Calculated properties

Within DFT (r2SCAN), PdPt2Ru (No. 166) is found to have a volume of 15 Å3/atom.